First-principles data

crystal & space group & theory & remark & result \\
\hline
tetragonal BAl$_2$P$_2$As & I$\bar{4}$m2, no. 119 & PBE & - & conventional cell volume 221.2 Å³; number of formula units Z 2 \\
1T-TiTe2 & P-3m1 & AM05 & - & conventional cell volume 77.25 Å³; number of atoms in the cell 3 \\
monoclinic Sn$_2$InAg$_7$ & C2/m, no. 12 & PBEsol & - & conventional cell volume 370.9 Å³; number of atoms in the cell 20 \\
BaPdPO6 & P312 & r²SCAN+rVV10 & - & conventional cell volume (9 atoms) 120.4 Å³ \\
hexagonal Pt$_2$B & P6$_3$/mmc, no. 194 & PBEsol & - & conventional cell volume 75.26 Å³; number of formula units Z 2 \\
Zr2Nb3C2N3 & I4mm & r²SCAN & - & conventional cell volume 234.2 Å³; number of formula units Z 2; volume per atom 11.71 Å³ \\
Ir3Pd & Pmmn & PET-OMat-S (machine-learned potential) & - & conventional cell volume (8 atoms) 117.7 Å³ \\
orthorhombic VZrB$_4$ & Pbam, no. 55 & r²SCAN & - & conventional cell volume (Z = 4) 222.7 Å³ \\
trigonal Pr$_2$O$_2$Se & P$\bar{3}$m1, no. 164 & PBE & - & conventional cell volume (5 atoms) 101.8 Å³ \\
Hf4Fe3Ir & P4/mmm & HSE06 & doubtful & conventional cell volume (Z = 1) 138.3 Å³; volume per atom 17.28 Å³ \\
Sn7S2SeTe4 & R3m & PBEsol & - & conventional cell volume (hexagonal axes, Z = 3) 1178 Å³; volume per atom 28.05 Å³ \\
triclinic FeLi$_2$TeO$_6$ & P1, no. 1 & r²SCAN+U & - & conventional cell volume 102.6 Å³; number of atoms in the cell 10 \\